Simulation summary

Ho at the La position (Ho_La) in orthorhombic La4Bi2S9 (Pnma, No. 62) (4c site (0.05, 0.25, 0.24), most favorable growth conditions for this defect) was studied in r²SCAN+rVV10 with HSE06 band edges, where its E_form at the VBM (q = +2) equals -0.14 eV and its E_form at the VBM (q = 0) equals 0.43 eV. Within r²SCAN with HSE06 band edges, an As-on-Zn antisite defect (As_Zn) in tetragonal AgZnAsO4 (I-4, No. 82) (chemical potentials set by the host's decomposition products) (remark: further charges may be stable) is found to have an E_form at the VBM (q = +1) of 0.39 eV. Se on S's site in β-GaS (P63/mmc) (in the growth that favours it most) was studied in r²SCAN+rVV10 with HSE06 band edges, where its E_form at the VBM (q = 0) equals 0.04 eV. Sn at the In position (Sn_In) in tetragonal AgMg2InTe4 (I-42m, No. 121) (at the chemical potential limit most favorable to the defect) was studied in r²SCAN+rVV10 with HSE06 band edges, where its E_form at the VBM (q = +1) equals -0.36 eV, its E_form at the VBM (q = 0) equals 0.83 eV and its E_form at the VBM (q = -1) equals 2.49 eV. Within r²SCAN+rVV10 with HSE06 band edges, a C vacancy (V_C) in monoclinic C4H4BrN2NaO3 (C2/c, No. 15) (8f position, fractional coordinates 0.21, 0.05, 0.67, with the compound's decomposition products as reservoirs) is found to have an E_form at the VBM (q = +2) of 0.35 eV, an E_form at the VBM (q = 0) of 0.61 eV, an E_form at the VBM (q = -1) of 4.97 eV and an E_form at the VBM (q = -2) of 9.88 eV. Within r²SCAN+rVV10 with HSE06 band edges, F at the Te position (F_Te) in orthorhombic Cu2CdSiTe2Se2 (Fmm2, No. 42) (at the chemical potential limit most favorable to the defect) is found to have an E_form at the VBM (q = +1) of 1.19 eV, an E_form at the VBM (q = -1) of 3.06 eV, an E_form at the VBM (q = -2) of 4.64 eV and an E_form at the VBM (q = -3) of 6.41 eV. Within r²SCAN with HSE06 band edges, N at the S position (N_S) in orthorhombic RbLiHfS3 (Cmcm, No. 63) (at (0, 0.38, 0.54), Wyckoff 8f, defect E_form minimized over allowed chemical potentials) is found to have an E_form at the VBM (q = +2) of 0.72 eV, an E_form at the VBM (q = +1) of 1.18 eV and an E_form at the VBM (q = -1) of 2.78 eV. Within r²SCAN with HSE06 band edges, Ba on K's site in KBH4 (P42/nmc) (in equilibrium with the phases into which the crystal would decompose) is found to have an E_form at the VBM (q = +1) of -3.65 eV, an E_form at the VBM (q = 0) of 2.53 eV and an E_form at the VBM (q = -1) of 9.95 eV. Within r²SCAN+rVV10 with HSE06 band edges, a Te-on-Se antisite defect (Te_Se) in orthorhombic ordered CdTe0.75Se0.25 (Pmm2, No. 25) (at the chemical potential limit most favorable to the defect) is found to have an E_form at the VBM (q = 0) of -0.06 eV. Ni on Zr's site in Zr2SeS3 (C2/m) (site 4i at 0.25 0 0.12, in the growth that favours it most) was studied in r²SCAN+rVV10 with HSE06 band edges (remark: further charges may be stable), where its E_form at the VBM (q = 0) equals 1.81 eV, its E_form at the VBM (q = -1) equals 2.45 eV, its E_form at the VBM (q = -2) equals 3.41 eV and its E_form at the VBM (q = -3) equals 5.35 eV. Within r²SCAN+rVV10 with HSE06 band edges, Se vacancy in AgMgGaSe3 (Cm) (site 2a at 0.5 0 0.72, in the growth that favours it most) is found to have an E_form at the VBM (q = +2) of 1.69 eV, an E_form at the VBM (q = 0) of 1.60 eV, an E_form at the VBM (q = -1) of 3.06 eV and an E_form at the VBM (q = -2) of 4.87 eV. H at an interstitial site (H_i) in maricite-type AgMgVO4 (chemical potentials set by the host's decomposition products) was studied in r²SCAN with HSE06 band edges, where its E_form at the VBM (q = +1) equals -0.47 eV, its E_form at the VBM (q = 0) equals 2.29 eV and its E_form at the VBM (q = -1) equals 5.82 eV. Within r²SCAN with HSE06 band edges, interstitial Li in Ir2S3 (Pbcn) (in the growth that favours it most) is found to have an E_form at the VBM (q = +1) of 1.20 eV and an E_form at the VBM (q = 0) of 2.93 eV. Within r²SCAN with HSE06 band edges, a Sr-on-Bi antisite defect (Sr_Bi) in triclinic SrBi6O4(PO4)4 (P-1, No. 2) (Wyckoff position 2i (0.44, 0.79, 0.08), at the chemical potential limit that most favours the defect) (remark: further charges may be stable) is found to have an E_form at the VBM (q = +1) of 1.15 eV, an E_form at the VBM (q = 0) of 1.60 eV and an E_form at the VBM (q = -1) of 2.44 eV. The Si self-interstitial (Si_i) in zinc silicate phase II (at the chemical potential limit most favorable to the defect) was studied in r²SCAN with HSE06 band edges (remark: further charges may be stable), where its E_form at the VBM (q = +2) equals -0.79 eV, its E_form at the VBM (q = +1) equals 3.47 eV and its E_form at the VBM (q = 0) equals 7.25 eV. Within r²SCAN with HSE06 band edges, the S self-interstitial (S_i) in tetragonal Cd5OS4 (I-4m2, No. 119) (at the chemical potential limit most favorable to the defect) is found to have an E_form at the VBM (q = +2) of 0.35 eV, an E_form at the VBM (q = +1) of 0.69 eV and an E_form at the VBM (q = 0) of 1.70 eV. Within r²SCAN with HSE06 band edges, Cr at the Sc position (Cr_Sc) in rhombohedral K4Er3ScO8 (R-3m, No. 166) (at the chemical potential limit most favorable to the defect) is found to have an E_form at the VBM (q = +3) of -2.77 eV, an E_form at the VBM (q = +2) of -2.16 eV, an E_form at the VBM (q = +1) of -1.10 eV, an E_form at the VBM (q = 0) of 0.63 eV, an E_form at the VBM (q = -1) of 5.09 eV and an E_form at the VBM (q = -2) of 10.58 eV. Li at the Zn position (Li_Zn) in tetragonal CuZn2AlSe4 (I-42m, No. 121) (at the chemical potential limit most favorable to the defect) was studied in r²SCAN with HSE06 band edges, where its E_form at the VBM (q = 0) equals 1.01 eV and its E_form at the VBM (q = -1) equals 1.12 eV. Mg at the Al position (Mg_Al) in orthorhombic BaAl4S7 (Pmn21, No. 31) (4b (0.25 0.18 0.42), allowed μi giving the lowest defect E_form) was studied in r²SCAN with HSE06 band edges (remark: further charges may be stable), where its E_form at the VBM (q = +1) equals 1.96 eV, its E_form at the VBM (q = 0) equals 1.65 eV and its E_form at the VBM (q = -1) equals 2.43 eV. Within r²SCAN with HSE06 band edges, an In vacancy (V_In) in monoclinic CuInSeS (Cc, No. 9) (at the chemical potential limit most favorable to the defect) (remark: further charges may be stable) is found to have an E_form at the VBM (q = +1) of 2.24 eV, an E_form at the VBM (q = -1) of 2.75 eV, an E_form at the VBM (q = -2) of 3.41 eV and an E_form at the VBM (q = -3) of 4.05 eV. Sr at the Ag position (Sr_Ag) in 2H-silver cobalt oxide (at the chemical potential limit most favorable to the defect) was studied in r²SCAN with HSE06 band edges (remark: further charges may be stable), where its E_form at the VBM (q = +1) equals 1.88 eV. Within r²SCAN with HSE06 band edges, a Tb-on-Rb antisite defect (Tb_Rb) in trigonal Rb2TbYO4 (P-3m1, No. 164) (at the chemical potential limit most favorable to the defect) is found to have an E_form at the VBM (q = +2) of -4.28 eV, an E_form at the VBM (q = +1) of 0.05 eV, an E_form at the VBM (q = 0) of 4.73 eV, an E_form at the VBM (q = -1) of 9.80 eV and an E_form at the VBM (q = -2) of 15.51 eV. C at the O position (C_O) in triclinic Ba2BiO4 (P1, No. 1) (lattice site 1a (0.17 0.15 0.84), growth environment most favourable for its incorporation) was studied in r²SCAN with HSE06 band edges (remark: further charges may be stable), where its E_form at the VBM (q = 0) equals 6.49 eV. Within r²SCAN with HSE06 band edges, Co at the Mo position (Co_Mo) in monoclinic barium molybdate (P21/m, No. 11) (at the chemical potential limit most favorable to the defect) is found to have an E_form at the VBM (q = +1) of 1.90 eV, an E_form at the VBM (q = 0) of 3.14 eV, an E_form at the VBM (q = -1) of 5.70 eV, an E_form at the VBM (q = -2) of 9.17 eV and an E_form at the VBM (q = -3) of 13.69 eV.